Ca2Mg5Zn4 (space group No. 71) by r2SCAN -> spectral width of the indefinite-permittivity range 0.00 eV, average interband ε₂ between 800 and 2500 nm 63
PrRh3B2 (space group No. 191) by r2SCAN -> spectral width of the indefinite-permittivity range 0.00 eV, average interband ε₂ between 800 and 2500 nm 30
Mg4NbPt5 (space group No. 123) by r2SCAN -> spectral width of the indefinite-permittivity range 0.00 eV, average interband ε₂ between 800 and 2500 nm 43
Sr2Ag15Zn2 (space group R-3m) by r2SCAN -> spectral width of the indefinite-permittivity range 0.00 eV, average interband ε₂ between 800 and 2500 nm 46